formula; space group; method; avg. Bader charge (W) [e]; avg. Bader charge (P) [e]; avg. Bader charge (O) [e]
WO(PO₄); Pna2₁; r²SCAN+U; 3.03; 3.94; -1.39